In experiments on TiP (P63/mmc), the formation enthalpy is -283 kJ/mol (hexagonal, 298 K). TiP (P63/mmc) was studied in r2SCAN, where its ΔHf equals -1.3 eV atom⁻¹.

Si2O3I2 (Ccc2) was studied in HSE06, where its computed smallest direct gap equals 5.07 eV.

Within r2SCAN, Li2CdGeS4 (Pmn21) is found to have a second-order elastic constant C11 of 82.4 GPa, a second-order elastic constant C12 of 31.5 GPa, a second-order elastic constant C13 of 27.0 GPa, a second-order elastic constant C22 of 58.5 GPa, a second-order elastic constant C23 of 25.0 GPa and a second-order elastic constant C33 of 77.5 GPa.

švenekite (CaH4As2O8) was studied in HSE06, where its computed smallest direct gap equals 6.15 eV and its computed Eg^SOC equals 6.09 eV.

Ba2ZnGaN (P21/m) was studied in r2SCAN+rVV10, where its second-order elastic constant C11 equals 59.7 GPa, its second-order elastic constant C12 equals 27.6 GPa, its second-order elastic constant C13 equals 28.1 GPa, its second-order elastic constant C22 equals 58.7 GPa, its second-order elastic constant C23 equals 28.3 GPa and its second-order elastic constant C33 equals 56.8 GPa.

Within r2SCAN shifted to the HSE06 gap, Gd4ZrO4Se4 (C2/m) is found to have a static refractive index n(0) of 2.52, an electronic contribution to the dielectric constant of 6.37, an index of refraction at 589 nm of 2.84, a birefringence Δn at long wavelengths of 0.361, a Δn at 589 nm of 0.716 and a lowest photon energy with direct absorption coefficient α_dir ≥ 1 μm⁻¹ of 1.90 eV.

CuFe2V3O12 (P-1) was studied in HSE06, where its largest magnitude of the magnetisation integrated over one Fe-centred atomic sphere equals 3.99 Bohr magnetons and its largest magnitude of the magnetisation integrated over one O-centred atomic sphere equals 0.12 Bohr magnetons.

Mn3Fe (Immm) was studied in r2SCAN, where its worst-axis ρ0λ equals 20.1 ×10⁻¹⁶ Ω m².

Cu3MgMn4O12 (Im-3) was studied in r2SCAN+U, where its second-order elastic constant C11 equals 428 GPa, its second-order elastic constant C12 equals 124 GPa and its second-order elastic constant C44 equals 107 GPa.

Within r2SCAN, Pd4In3Ga (P4/mmm) is found to have an imaginary dielectric function ε2 (interband only) at 3 eV of 8.7 and an imaginary dielectric function ε2 (interband only) at 5 eV of 7.3.

Within r2SCAN, CeNi2Ge2 (I4/mmm) is found to have a ΔHf of -0.7 eV atom⁻¹.

WMo3 (Immm) was studied in r2SCAN, where its avg. Bader charge (W) equals -0.15 e and its avg. Bader charge (Mo) equals 0.05 e.

GeCl4 (P21/c) was studied in r2SCAN+rVV10, where its hull distance equals 0.0 meV atom⁻¹, its energy of cohesion equals 3.02 eV atom⁻¹ and its D_calc equals 2.53 g/cm^3.

Within r2SCAN, CaAuZn3 (Cmcm) is found to have a R(450 nm) of 75 %, a R(550 nm) of 79 %, a R(633 nm) of 79 % and a R(650 nm) of 78 %.

Ba5RhBr5 (C2/m) was studied in r2SCAN+rVV10, where its ΔHf equals -1.8 eV atom⁻¹.

Within r2SCAN, LiAl2VN4 (Pmn21) is found to have a bulk modulus B of 152 GPa.

Ba2SrCaTe4 (P2/m) (temp. 300 K) was studied in r2SCAN+rVV10, where its lattice thermal conductivity κL in the a direction equals 4.3 W/(m K), its lattice thermal conductivity κl in the b direction equals 4.6 W/(m K) and its κph ∥ c equals 4.6 W/(m K).

Zr2Zn2GaAl (P-6m2) was studied in r2SCAN, where its small-sphere absorption in water over the 400–700 nm range equals 13 μm²/μm³ and its small-sphere absorption in water over the 700–1350 nm range equals 5.2 μm²/μm³.

Within HSE06, a C–In defect pair (CGe–InGe) in diamond-cubic Ge (Fd-3m) is found to have a complex binding energy ((C_Ge–In_Ge)′ formed from C_Ge^× + In_Ge′, energy released on pairing) of 0.61 eV.

C6H16Cl2N12O (Cmc21) was studied in r2SCAN+rVV10, where its EFG tensor eigenvalue Vzz for O equals -13.6 ×10²¹ V/m², its η of the EFG at O equals 0.86, its O quadrupolar coupling magnitude equals 8.40 MHz and its highest zero-field quadrupole resonance frequency of the O nuclei equals 2.27 MHz.

Within r2SCAN, MgNb2O4 (Pnnm) is found to have an electronic contribution to the dielectric constant of 8.29, a lowest optical phonon frequency ω_opt(Γ) of 81 cm-1 and a highest zone-centre vibrational frequency including the LO shift of 738 cm-1.

BaLaAgSe3 (P21/m) was studied in vdW-DF2, where its strong-absorption onset (α = 10 μm⁻¹) equals 2.511 eV, its R(589 nm) equals 27.16 %, its index of refraction at 589 nm equals 3.161, its 589 nm extinction coefficient equals 0.210, its index of refraction at 193 nm equals 1.663 and its 193 nm extinction coefficient equals 2.013.

Within r2SCAN, VFe3 (Fm-3m) is found to have a small-sphere absorption in water over the 400–700 nm range of 9.6 μm²/μm³ and a small-sphere absorption in water over the 700–1350 nm range of 5.9 μm²/μm³.

Within r2SCAN, Pd5Au2Cu (I4/mmm) (under uniaxial strain of +1.5% in the [100] direction) is found to have a volume of 15 Å3/atom.

Within r2SCAN, Ba2Rh3Ir2B4 (Fmmm) is found to have a free-carrier plasma frequency of 3.00 eV, an rms band velocity at the Fermi level of 3.47 ×10⁵ m/s, a ρλ of 21.4 ×10⁻¹⁶ Ω m², a lowest free-carrier plasma energy of 2.62 eV, a maximum plasma frequency of 3.25 eV and a ρλ product along the best axis of 18.6 ×10⁻¹⁶ Ω m².

1L-ZnPS3/1L-SnS was studied in HSE06 with r2SCAN's spin-orbit shift, where its computed energy gap of the bottom layer equals 2.13 eV and its computed energy gap of the top layer equals 3.43 eV.

ScAg4 (I4/m) was studied in r2SCAN, where its λ_dip (reflectance) equals 440 nm and its reflectivity at the dip wavelength equals 48 %.

BaRu2Ga2B (P4/mmm) was studied in r2SCAN, where its avg. Bader charge (Ba) equals 1.22 e, its avg. Bader charge (Ru) equals -0.46 e, its avg. Bader charge (Ga) equals 0.00 e and its avg. Bader charge (B) equals -0.31 e.

LaRhPF (P4/nmm) was studied in r2SCAN, where its bulk modulus B equals 132 GPa.

Within r2SCAN, UPt4Au (F-43m) is found to have a number of 6d electrons per uranium atom in filled states of 2.8, a normalized first moment of the occupied U 6d projected density of states about EF of -3.51 eV, a number of 5f electrons per uranium atom in filled states of 2.9, a normalized first moment of the occupied U 5f projected density of states about EF of -0.78 eV, a number of 5d electrons per platinum atom in filled states of 8.9 and a normalized first moment of the occupied Pt 5d projected density of states about EF of -3.43 eV.

Within HSE06, BaMgSeSO8 (R3) (under an applied pressure of 7.5 GPa) is found to have a relative change in volume ΔV/V0 of -10.88 %.

Within r2SCAN+rVV10, K2VMnH6 (Fm-3m) is found to have a ΔHf of -0.2 eV atom⁻¹.